| Compound | Space group | System | Theory | Result |
|---|---|---|---|---|
| calcium gallium oxide Ca3Ga2O6 | I4/mmm | [100] axis strained uniaxially by +1% | SCAN | E(ε) − E(0) 0.159 meV per atom; uniaxial stress σ (positive in tension) 0.526 GPa |
| CaMg3Zn8 intermetallic | R3m | - | DFT (r2SCAN) | reflectance at 450 nm 80 %; reflectance at 550 nm 75 %; reflectance at 633 nm 74 %; reflectance at 650 nm 74 % |
| bismuth magnesium oxide Bi2Mg4O9 | P-3c1 | - | Boltzmann equation in r2SCAN | wave-like tunneling fraction of the lattice thermal conductivity at 300 K from the Boltzmann transport equation with r2SCAN 4.83 %; ratio of largest to smallest principal lattice thermal conductivity at 300 K from the phonon Boltzmann equation at the r²SCAN level 1.21; minimum over directions of the lattice thermal conductivity κl at 300 K from r2SCAN Boltzmann transport 7.49 W/(m K); average relative linewidth ⟨Γ/ω⟩ at 300 K from the r2SCAN phonon Boltzmann equation 1.33 %; Tr(κL)/3 (r2SCAN, T = 300 K) 8.02 W/(m K) |
| CdSnP2(100) (I-42d)/CaS(100) (Fm-3m) junction | - | - | r2SCAN+rVV10 with HSE06 band edges | valence-band edge of the film above that of the substrate 0.07 eV; conduction-band edge of the film above that of the substrate -2.12 eV |